{"formula": "orthorhombic CoTa3", "sg": "Cmcm", "case": "cell parameters taken from Ta3Rh", "xc": "PBEsol", "total magnetic moment per atom [μ_B/atom]": 0.24}
{"formula": "trigonal Sn8EuCa3", "sg": "P-3m1", "xc": "PBEsol+SOC", "total magnetic moment per atom [μ_B/atom]": 0.58}
{"formula": "CdMoF6", "sg": "R-3", "xc": "r²SCAN+U", "total magnetic moment per atom [μ_B/atom]": 0.25}
{"formula": "monoclinic PbGeS2", "sg": "P2_1/c", "xc": "r²SCAN+rVV10", "total magnetic moment per atom [μ_B/atom]": 0.00}
{"formula": "tetragonal GeS4", "sg": "P-4", "xc": "r²SCAN+rVV10", "total magnetic moment per atom [μ_B/atom]": 0.00}
{"formula": "MnCrTi3(PO4)6", "sg": "P1", "xc": "r²SCAN+U", "total magnetic moment per atom [μ_B/atom]": 0.20}
{"formula": "monoclinic CsIrP2O8", "sg": "C2/m", "xc": "r2SCAN", "total magnetic moment per atom [μ_B/atom]": 0.00}
{"formula": "Nb2Co3Ni3", "sg": "C222", "xc": "HSE06", "total magnetic moment per atom [μ_B/atom]": 0.39}
{"formula": "tetragonal Al2GaCsAs2Te2", "sg": "P4_2/mmc", "xc": "HSE06+D3", "total magnetic moment per atom [μ_B/atom]": 0.00}
{"formula": "orthorhombic HgKI3", "sg": "Pna2_1", "xc": "r²SCAN+rVV10", "total magnetic moment per atom [μ_B/atom]": 0.00}
{"formula": "cubic VNa8As4", "sg": "Fd-3m", "xc": "r2SCAN", "total magnetic moment per atom [μ_B/atom]": 0.08}
{"formula": "cubic AlMn", "sg": "Pm-3m", "case": "-0.5% (110) biaxial strain", "xc": "r²SCAN-L", "total magnetic moment per atom [μ_B/atom]": 0.96}
{"formula": "InRhIrO6", "sg": "P-31c", "xc": "r2SCAN", "total magnetic moment per atom [μ_B/atom]": 0.33}
{"formula": "tetragonal AlCuBa", "sg": "P4/nmm", "xc": "r²SCAN+rVV10", "total magnetic moment per atom [μ_B/atom]": 0.11}
{"formula": "orthorhombic Sn4CoLa2", "sg": "Amm2", "xc": "r2SCAN", "total magnetic moment per atom [μ_B/atom]": 0.00}
{"formula": "rhombohedral Ti3O2", "sg": "R-3c", "xc": "r2SCAN", "total magnetic moment per atom [μ_B/atom]": 0.00}